{"compound": "YRu2AlC", "space_group": "No. 63", "method": "r²SCAN", "worst-axis ρ_0λ [×10⁻¹⁶ Ω m²]": 29.8}
{"compound": "CaZrIr2Al", "space_group": "No. 119", "method": "r²SCAN", "worst-axis ρ_0λ [×10⁻¹⁶ Ω m²]": 21.2}
{"compound": "Ba7SrPd3", "space_group": "Cm", "method": "r2SCAN+rVV10", "worst-axis ρ_0λ [×10⁻¹⁶ Ω m²]": 71.4}
{"compound": "SrMgZn2Ga", "space_group": "No. 107", "method": "r²SCAN", "worst-axis ρ_0λ [×10⁻¹⁶ Ω m²]": 14.0}